| crystal | symmetry | method | result |
|---|---|---|---|
| Cu2GaAlO4 | P-3m1 | DFT-r2SCAN | unit cell volume 83.12 Å³; number of formula units Z 1 |
| La4Ni3 | I-43d | DFT-PBEsol | unit cell volume 660.8 Å³; number of formula units Z 4 |
| BiCl2S2Sb | Pmc21 | DFT-r2SCAN | unit cell volume 324.0 Å³; number of formula units Z 2 |
| CaGaIn3Ti2 | Fmm2 | PET-OMat-S (machine-learned potential) | unit cell volume 599.3 Å³; number of formula units Z 4 |
| Ir6La2O19Th2 | C2 | DFT-r2SCAN | unit cell volume 719.8 Å³; number of formula units Z 2 |
| AlIn3 | I4/mmm | rSCAN | unit cell volume 192.4 Å³; number of formula units Z 2 |
| GaIn3PSb3 | Pm | SevenNet-l3i5 (machine-learned potential) | unit cell volume 258.4 Å³; number of formula units Z 1 |
| Ge4Nb3Sb2Sn2Ta | I4mm | WC | unit cell volume 457.9 Å³; number of atoms in the cell 24; volume per atom 19.08 Å³ |
| SrVF6 | R-3m | GAM | unit cell volume (hexagonal axes, 24 atoms) 320.3 Å³ |
| W4SeTe7 | Pm | PBE+D3(BJ) | unit cell volume 287.8 Å³; number of formula units Z 1 |
| B1 PbSe | - | rev-vdW-DF2 | unit cell volume 234.4 Å³; number of atoms in the cell 8; volume per atom 29.30 Å³ |
| Mg2Ga2S5 | P-3m1 | rVV10 | unit cell volume 185.5 Å³; number of formula units Z 1 |
| O2Ti | C2/m | DFT-r2SCAN | unit cell volume 1235 Å³; number of formula units Z 32 |
| Hg4SeSnTe4 | Imm2 | r2SCAN+rVV10 | unit cell volume (20 atoms) 706.0 Å³; volume per atom 35.30 Å³ |
| Bi-V | - | r2SCAN+rVV10 | unit cell volume 61.30 Å³; number of atoms in the cell 2; volume per atom 30.65 Å³ |
| Na7O6P | Pna21 | DFT-r2SCAN | unit cell volume (56 atoms) 763.8 Å³ |
| AlGaPSb | I212121 | DFT-r2SCAN | unit cell volume 391.9 Å³; number of formula units Z 4 |
| Mn3Os3PSi2 | P-62m | DFT-r2SCAN | unit cell volume 121.8 Å³; number of atoms in the cell 9 |
| Hf6TiZr2 | Amm2 | AM05 | unit cell volume 379.3 Å³; number of formula units Z 2 |
| B2Fe5Ga | I4/mcm | DFT-PBEsol | unit cell volume (32 atoms) 317.7 Å³ |
| BaCuScS3 | Cmcm | DFT-r2SCAN | unit cell volume (Z = 4) 513.4 Å³; volume per atom 21.39 Å³ |
| GaMg | P-6m2 | PET-OMAD-S (machine-learned potential) | unit cell volume 38.25 Å³; number of formula units Z 1 |
| CoGa8Rh2 | C2/m | DFT-r2SCAN | unit cell volume 331.3 Å³; number of formula units Z 2; volume per atom 15.06 Å³ |
| Ni3AgIn4 | Im-3m | AM05 | unit cell volume (Z = 2) 259.5 Å³ |